## CdMg<sub>2</sub>S<sub>2</sub>Se (R3m, #160)
HSE results
volume of the conventional unit cell (hexagonal axes, 18 atoms): 444.7 Å³

## Zn<sub>2</sub>PI (P-6m2, #187)
PET-OMAD-S (machine-learned potential) results
unit cell volume (Z = 1): 82.00 Å³